Computed values

formula	symmetry	theory	remark	result
CdNi₂O₆Si	P3̄m1, No. 164	PET-OMat-S (machine-learned potential)	doubtful: it relaxed to a cell whose proportions differ from the given one's by over 8%	cell volume V 111.9 Å³; number of formula units Z 1
AlAs₄Ga₃In₂Sb₂	Cm, No. 8	GGA-PBEsol	-	cell volume V (Z = 2) 634.0 Å³
CoNi5S8	F-43m	r²SCAN	-	cell volume V 818.3 Å³; number of formula units Z 4
CaF₆Ti	R3̄m, No. 166	r2SCAN+D3(BJ)-ATM	-	cell volume V (hexagonal axes, Z = 3) 286.0 Å³
CaMg2N2	P-3m1	LDA	-	cell volume V 62.86 Å³; number of formula units Z 1; volume per atom 12.57 Å³
SrGeO3	Pm-3m	r²SCAN	-	cell volume V 55.15 Å³; number of atoms in the cell 5; volume per atom 11.03 Å³
In4AlGa3P6As2	Pm	GGA-PBE	-	cell volume V (16 atoms) 388.9 Å³
SnGe4Se4Te	R3m	LDA	-	cell volume V (hexagonal axes) 695.7 Å³; number of atoms in the cell 30; volume per atom 23.19 Å³